Computed values

crystal  symmetry  theory  result
phosphorus pentafluoride  P6₃/mmc  PET-MAD-S 1.6+D3(BJ) (machine-learned potential)  cell volume (12 atoms) 151.7 Å³
WSiC₂  R3m  GGA-PBEsol  unit cell volume (hexagonal axes, 12 atoms) 138.4 Å³
Ba₂MgF₆  I4/mmm  r2SCAN meta-GGA  unit cell volume 266.6 Å³; number of atoms in the cell 18; volume per atom 14.81 Å³
GaSI  Pca2₁  HSE06+D3  unit cell volume 349.3 Å³; number of atoms in the cell 12